First-principles data

Calculations on Zn₂SeTe [P3m1] with SevenNet-l3i5 (machine-learned potential) yield a unit-cell volume of 106.8 Å³ and a number of formula units Z of 1.

Calculations on Ir₂Rh₂Cu intermetallic [Cm] with PBEsol yield a unit-cell volume (10 atoms) of 133.6 Å³.

With PBE, we obtain for HfNiSi (hafnium nickel silicide) [F-43m] a volume of the unit cell (Z = 4) of 194.6 Å³.

Calculations on Sr2PtAu [P4/mmm] with PBEsol yield a unit cell volume of 100.3 Å³ and a number of atoms in the cell of 4.

With PBEsol, we obtain for Zr₄N₃ (zirconium nitride) [Cmmm] a cell volume V of 189.6 Å³, a number of formula units Z of 2 and a volume per atom of 13.54 Å³.

Calculations on La₆RuPt₃ intermetallic [P2₁/c] with r2SCAN yield a cell volume V (20 atoms) of 594.6 Å³.

Calculations on Ca4Cu4As2BiSb [Imm2] with PET-OMat-S (machine-learned potential) yield a unit cell volume (24 atoms) of 536.4 Å³.

With PBE, we obtain for fcc nickel a unit-cell volume (4 atoms) of 43.47 Å³.